Zn₂Sb₂O₇ (space group C2/m) by r2SCAN => mean high-frequency relative permittivity 3.594, zero-frequency electronic refractive index (directional average) 1.896
Cu₃YLa₂O₆ (space group C2/m) by r2SCAN => mean high-frequency relative permittivity 4.605, zero-frequency electronic refractive index (directional average) 2.146
CsAu2PSe4 (space group I222), at 1.5 GPa by PBEsol (remark: doubtful) => mean high-frequency relative permittivity 7.753, zero-frequency electronic refractive index (directional average) 2.784
CsAcSe2 (space group R-3m) by PBEsol => mean high-frequency relative permittivity 5.098, zero-frequency electronic refractive index (directional average) 2.258, double refraction (ne − no) -0.207
CsHO (space group Cmc21), on the lattice of RbHO by LDA => mean high-frequency relative permittivity 3.332, zero-frequency electronic refractive index (directional average) 1.825
ZnAg₂SiTe₄ (space group I4̄) by r2SCAN (remark: doubtful) => mean high-frequency relative permittivity 9.225, zero-frequency electronic refractive index (directional average) 3.037
RbBrF₂ (space group P6₃/mmc), sheared by +0.75% between the [0001] and [11̄00] axes by PBEsol => mean high-frequency relative permittivity 2.174, zero-frequency electronic refractive index (directional average) 1.474
TaHfScO₆ (space group P4₂nm), under uniaxial strain of +3% in the [100] direction by r2SCAN+D3(BJ) => mean high-frequency relative permittivity 4.673, zero-frequency electronic refractive index (directional average) 2.162
Ga₂InAg₃S₆ (space group C2/m) by r2SCAN => mean high-frequency relative permittivity 7.004, zero-frequency electronic refractive index (directional average) 2.646
AuKCsSb (space group P2₁/m), at p = 2 GPa by PBEsol (remark: doubtful) => mean high-frequency relative permittivity 8.357, zero-frequency electronic refractive index (directional average) 2.891
Sc₃NaK₂Se₆ (space group Cm) by PBEsol => mean high-frequency relative permittivity 6.926, zero-frequency electronic refractive index (directional average) 2.632
AgBC₄N₄ (space group P4̄3m), under uniaxial strain of -1% in the [001] direction by LDA => mean high-frequency relative permittivity 2.531, zero-frequency electronic refractive index (directional average) 1.591, double refraction (ne − no) -0.007